compound & space group & functional & result \\
\hline
CuAg7Ge & #44 & DFT-PBEsol & conventional cell volume 290.4 Å³; number of formula units Z 2; volume per atom 16.13 Å³ \\
TaW & P4/mmm & DFT-r2SCAN & cell volume (Z = 1) 34.25 Å³ \\
Na7ZnAlSi3O12 & #1 & DFT-r2SCAN & cell volume 301.7 Å³; number of atoms in the cell 24; volume per atom 12.57 Å³ \\
NbTiN2 & #123 & rev-vdW-DF2 & volume of the unit cell (4 atoms) 40.92 Å³; volume per atom 10.23 Å³ \\
ordered InP0.5Sb0.5 & #122 & DFT-r2SCAN & unit-cell volume 481.4 Å³; number of atoms in the cell 16 \\
RbKBr2F2 & #63 & r2SCAN+D3(BJ)-ATM & unit cell volume 597.9 Å³; number of formula units Z 4 \\
In2PAs & P-4m2 & DFT-PBE & volume of the unit cell 112.0 Å³; number of formula units Z 1 \\
Be5Ti & P6/mmm & DFT-HSE06 & unit cell volume (Z = 1) 55.74 Å³; volume per atom 9.290 Å³ \\
InBN2 & #187 & DFT (LDA) & unit cell volume 54.35 Å³; number of formula units Z 1 \\
perovskite bismuth indate & #33 & DFT-HSE06 & cell volume V (Z = 4) 283.5 Å³; volume per atom 14.17 Å³ \\
NaBaScSi2O7 & #11 & DFT-r2SCAN & cell volume V (Z = 2) 320.6 Å³ \\
ZrSiC2 & #186 & DFT-r2SCAN & cell volume (8 atoms) 106.5 Å³ \\
AuZnGa & #216 & DFT-r2SCAN & volume of the conventional unit cell 220.2 Å³; number of atoms in the cell 12; volume per atom 18.35 Å³ \\
Cs2PtCl2Br2 & Pmm2 & DFT-r2SCAN & conventional cell volume 278.8 Å³; number of atoms in the cell 7 \\
SrMg4Ni & #51 & DFT-r2SCAN & conventional cell volume 288.4 Å³; number of atoms in the cell 12; volume per atom 24.03 Å³ \\
Ba2Pt4Sn3Bi & P-4m2 & DFT-PBEsol & volume of the unit cell (Z = 1) 242.0 Å³; volume per atom 24.20 Å³ \\